Calculated properties

Q: What does r2SCAN+D3(BJ) give for AgAuCaGe2 (F222)?
A: The volume of the unit cell (20 atoms) is 398.1 Å³.